trigonal Fe7Co2 (space group P-3m1) | r2SCAN | enthalpy of formation: -0.11 eV atom⁻¹
monoclinic Ba3Al2Se6 (space group C2/c) | r²SCAN+rVV10 | enthalpy of formation: -1.84 eV atom⁻¹
tetragonal ScGa5Al (space group P4/mmm) | r2SCAN | enthalpy of formation: -0.19 eV atom⁻¹
Mg2CdSeS2 (space group Cmc21) | r²SCAN+rVV10 | enthalpy of formation: -1.32 eV atom⁻¹
trigonal Ag4Ga2Al3 (space group P3m1) | r2SCAN | enthalpy of formation: 0.04 eV atom⁻¹
orthorhombic Y6Cu5Zn (space group Cmmm) | r2SCAN | enthalpy of formation: -0.25 eV atom⁻¹
TaNb2WS8 (space group Imm2) | PET-OMAD-S (machine-learned potential) (remark: doubtful: it includes the strain energy of another functional's geometry) | enthalpy of formation: -1.07 eV atom⁻¹
tetragonal Mg4Zn5V6O24 (space group I-4) | HSE06 | enthalpy of formation: -2.30 eV atom⁻¹
cubic CoGe2 (cobalt digermanide) (space group Fm-3m) | SCAN+rVV10 | enthalpy of formation: -0.17 eV atom⁻¹
tetragonal Zr3Au2In (space group P4/mmm) | r²SCAN-L | enthalpy of formation: -0.42 eV atom⁻¹
trigonal Na2OsCdH6 (space group P-3m1) | r2SCAN | enthalpy of formation: -0.23 eV atom⁻¹
trigonal CoPd2Si6 (space group P-3m1) | LDA (remark: doubtful: it includes the strain energy of another functional's geometry) | enthalpy of formation: -0.40 eV atom⁻¹
orthorhombic WPt3 (space group Pmmm) | HSE06 | enthalpy of formation: -0.29 eV atom⁻¹
triclinic CuZnGa3 (space group P-1) | r2SCAN | enthalpy of formation: -0.02 eV atom⁻¹
orthorhombic BaGa2Al4 (space group Cmmm) | r2SCAN | enthalpy of formation: -0.26 eV atom⁻¹
rhombohedral Na2YGaI6 (space group R3) | r²SCAN+rVV10 | enthalpy of formation: -1.27 eV atom⁻¹